First-principles data

Crystal & Symmetry & Functional & Remark & Result \\
\hline
KInSTe & Cc & sX-LDA & - & conventional cell volume (Z = 4) 517.4 Å³ \\
Hf$_5$BeN$_3$ & P3m1, trigonal & r2SCAN & - & conventional cell volume 124.5 Å³; number of atoms in the cell 9 \\
RbSbSiO$_5$ & Pna2$_1$, orthorhombic & r2SCAN & - & conventional cell volume 926.7 Å³; number of atoms in the cell 64 \\
CuBaAs & P6$_3$/mmc, hexagonal & PBEsol & - & conventional cell volume (6 atoms) 146.7 Å³ \\
ordered In$_{0.6}$Ga$_{0.4}$Sb & I$\bar{4}$m2, tetragonal & PBEsol & - & conventional cell volume 643.3 Å³; number of atoms in the cell 20; volume per atom 32.16 Å³ \\
CrNa$_3$N$_3$ & Cmc2$_1$, orthorhombic & r2SCAN & - & conventional cell volume (Z = 4) 383.6 Å³ \\
Hf2VIn & P4/mmm & PBEsol & - & conventional cell volume 76.77 Å³; number of formula units Z 1 \\
GaAgSiO$_4$ & R3c, rhombohedral & r2SCAN & - & conventional cell volume (hexagonal axes, 126 atoms) 2351 Å³ \\
TiNi$_2$BiO$_6$ & R$\bar{3}$, rhombohedral & r2SCAN+U+rVV10 & - & conventional cell volume (hexagonal axes) 1334 Å³; number of formula units Z 12 \\
GaAgU & P6$_3$/mmc, hexagonal & HSE06 & - & conventional cell volume 119.9 Å³; number of atoms in the cell 6 \\
In$_3$Hg$_2$Na$_3$Te$_8$ & P$\bar{4}$, tetragonal & SevenNet-l3i5 (machine-learned potential) & - & conventional cell volume 624.1 Å³; number of formula units Z 1; volume per atom 39.01 Å³ \\
rock salt RbH & - & PBEsol & - & conventional cell volume (8 atoms) 208.1 Å³; volume per atom 26.01 Å³ \\
ZrTiNbSb & I4/mmm & SOGGA & - & conventional cell volume 302.3 Å³; number of atoms in the cell 16; volume per atom 18.89 Å³ \\
Ca6Mg3In & P21/m & r2SCAN & - & conventional cell volume (20 atoms) 650.0 Å³ \\
ordered MgSi$_{0.5}$Ge$_{0.5}$O$_3$ & C2/m, monoclinic & PBEsol & - & conventional cell volume (20 atoms) 173.5 Å³ \\
PtNiSi2 & Pmc21 & r2SCAN & - & conventional cell volume 107.7 Å³; number of atoms in the cell 8 \\
InAl$_3$Y$_2$N$_6$ & C2/m, monoclinic & r2SCAN & - & conventional cell volume 265.7 Å³; number of formula units Z 2 \\
Nb$_2$SnO$_6$ & C2/c, monoclinic & optB88-vdW & - & conventional cell volume (Z = 4) 475.6 Å³; volume per atom 13.21 Å³ \\
B1 RbCl & - & PBEsol & - & conventional cell volume (Z = 4) 279.9 Å³ \\
Rh & - & GFN1-xTB (tight binding) & - & conventional cell volume 56.89 Å³; number of atoms in the cell 4 \\
ThCr2Si2-type TbFe2Ge2 & I4/mmm & PET-OMat-S (machine-learned potential) & - & conventional cell volume 162.0 Å³; number of formula units Z 2; volume per atom 16.20 Å³ \\
MoVAs$_2$ & P3m1, trigonal & LDA & - & conventional cell volume (8 atoms) 119.9 Å³; volume per atom 14.99 Å³ \\
Y4Sb3S & Pmm2 & PBEsol & - & conventional cell volume (Z = 1) 220.1 Å³; volume per atom 27.52 Å³ \\
Ca$_2$PN$_3$ & Cmce, orthorhombic & r2SCAN & - & conventional cell volume 601.0 Å³; number of formula units Z 8; volume per atom 12.52 Å³ \\
ordered Ga$_{0.875}$Al$_{0.125}$Sb$_{0.375}$As$_{0.625}$ & Cm, monoclinic & MACE-MPA-0 (machine-learned potential) & - & conventional cell volume (32 atoms) 827.3 Å³ \\
Sr$_4$Ag$_6$MgHgAs$_6$O$_{24}$ & P$\bar{1}$, triclinic & r2SCANh & - & conventional cell volume 597.2 Å³; number of formula units Z 1; volume per atom 14.22 Å³ \\
SnSi$_5$ & P$\bar{6}$m2, hexagonal & r2SCAN & - & conventional cell volume 267.4 Å³; number of atoms in the cell 12 \\
Sc$_4$Sb$_4$Se$_3$S & I4mm, tetragonal & PET-OMAD-S (machine-learned potential) & - & conventional cell volume 528.7 Å³; number of formula units Z 2 \\
ordered PdGe$_{0.5}$Si$_{0.5}$ & Pmn2$_1$, orthorhombic & PET-OMat-S (machine-learned potential) & - & conventional cell volume 126.7 Å³; number of atoms in the cell 8 \\
FeZr$_6$As$_2$ & P$\bar{6}$2m, hexagonal & r2SCAN & - & conventional cell volume (9 atoms) 174.1 Å³ \\
FeSi & Fm$\bar{3}$m, cubic & PBEsol & not the ground state & conventional cell volume (Z = 4) 100.2 Å³ \\
Zn$_5$FeTe$_6$ & P3m1, trigonal & PBEsol & - & conventional cell volume (Z = 1) 342.8 Å³ \\